Computed values

| crystal | space group | theory | result |
|---|---|---|---|
| Na2NiO4Tl | P2/m | r2SCAN+U | maximum integrated spin magnetization within an atomic sphere 1.12 μ_B |
| Ag2F3 | C2/c | r2SCAN | maximum integrated spin magnetization within an atomic sphere 0.48 μ_B |
| CrS8W3 | P-6m2 | r2SCAN+rVV10 | maximum integrated spin magnetization within an atomic sphere 1.70 μ_B |
| AgBaO6Se2 | C2/c | r2SCAN | maximum integrated spin magnetization within an atomic sphere 0.38 μ_B |
| Cu3(PO4)F3 | R3 | r2SCAN+U | maximum integrated spin magnetization within an atomic sphere 0.74 μ_B |
| IrO4Ti | Pc | r2SCAN | maximum integrated spin magnetization within an atomic sphere 0.42 μ_B; stabilization energy of the best altermagnetic state over the best competing magnetic state -15 meV per magnetic atom |
| Ag2F8Ge | C2/m | r2SCAN+rVV10 | maximum integrated spin magnetization within an atomic sphere 0.53 μ_B |
| Fe(CO3)(O2) | P1 | r2SCAN+U+rVV10 | maximum integrated spin magnetization within an atomic sphere 3.87 μ_B |
| HfSc2Y | R3m | r2SCAN | maximum integrated spin magnetization within an atomic sphere 0.43 μ_B |
| Te4VZr | C2/m | r2SCAN+rVV10 | maximum integrated spin magnetization within an atomic sphere 1.75 μ_B |
| CuO6TeTi | C2/c | r2SCAN+U | maximum integrated spin magnetization within an atomic sphere 0.76 μ_B; stabilization energy of the best altermagnetic state over the best competing magnetic state -0.2 meV per magnetic atom |
| Ca2Ir2Rh | Immm | r2SCAN | maximum integrated spin magnetization within an atomic sphere 0.42 μ_B |
| CaCo3Si2 | Imma | r2SCAN | maximum integrated spin magnetization within an atomic sphere 0.94 μ_B; stabilization energy of the best altermagnetic state over the best competing magnetic state -78 meV per magnetic atom |
| Ag3SeF8 | C222 | r2SCAN | maximum integrated spin magnetization within an atomic sphere 0.28 μ_B |
| PdTiZn | I4mm | r2SCAN | maximum integrated spin magnetization within an atomic sphere 0.52 μ_B |
| CsAuPaTe3 | Cmcm | r2SCAN+rVV10 | maximum integrated spin magnetization within an atomic sphere 1.08 μ_B |
| O12Os3Rb2Ta | R-3m | r2SCAN | maximum integrated spin magnetization within an atomic sphere 0.88 μ_B |
| Mg2ScCr3S8 | R-3m | r2SCAN | maximum integrated spin magnetization within an atomic sphere 2.79 μ_B |
| CaF8Pd2 | C2/m | r2SCAN | maximum integrated spin magnetization within an atomic sphere 0.53 μ_B |
| CoCsI4K | P2_1/m | r2SCAN+U+rVV10 | maximum integrated spin magnetization within an atomic sphere 2.57 μ_B |
| AlFeS7Y3 | P6_3 | r2SCAN | maximum integrated spin magnetization within an atomic sphere 3.32 μ_B; avg. spin splitting (VBM − 1 eV to VBM) 0.018 eV; average spin splitting within 1 eV above the conduction band minimum 0.009 eV; stabilization energy of the best altermagnetic state over the best competing magnetic state 0.0 meV per magnetic atom |
| KTlAgCl6 | C2 | r2SCAN+rVV10 | maximum integrated spin magnetization within an atomic sphere 0.40 μ_B |
| LaMn12 | I-4m2 | r2SCAN | maximum integrated spin magnetization within an atomic sphere 3.81 μ_B; stabilization energy of the best altermagnetic state over the best competing magnetic state -17 meV per magnetic atom |
| trivanadium tetrasulfide | C2/m | r2SCAN | maximum integrated spin magnetization within an atomic sphere 1.84 μ_B |